Computed values

* chalcopyrite LiInS2 [I-42d]: TM volume of the unit cell 356.2 Å³, number of formula units Z 4
* Co1 O6 Te1 Zn2 [R3]: r2SCAN+U volume of the conventional unit cell (hexagonal axes, Z = 3) 323.4 Å³
* VNbO4 [Cmmm]: MACE-MPA-0 (machine-learned potential) cell volume V 139.7 Å³, number of formula units Z 2, volume per atom 11.64 Å³
* Ge2 S1 Te1 [Cm]: r2SCAN cell volume V (16 atoms) 396.5 Å³
* O8 Sn3 Zr1 [Pmn2$_{1}$]: r2SCAN unit cell volume (Z = 2) 295.0 Å³
* Bi3 Pt2 Sb1 [R$\bar{3}$]: PBEsol unit cell volume (hexagonal axes, Z = 6) 885.0 Å³
* Ca1 O4 Zn3 [R3m]: rigid-ion Morse (force field) unit cell volume (hexagonal axes) 315.7 Å³, number of atoms in the cell 24, volume per atom 13.16 Å³
* O3 Sn2 [P2$_{1}$/c]: HSE06 unit cell volume 306.8 Å³, number of formula units Z 4
* Ge7 Sn1 [P3m1]: PBE cell volume 203.4 Å³, number of atoms in the cell 8
* Ga1 K1 Te2 [I$\bar{4}$2d]: PBEsol cell volume V (Z = 4) 563.4 Å³, volume per atom 35.21 Å³
* Al1 Ge1 N3 Zn1 [C222]: r2SCAN unit cell volume 264.2 Å³, number of formula units Z 4
* SmMg16Al12 [I-43m]: r2SCAN volume of the unit cell (58 atoms) 1150 Å³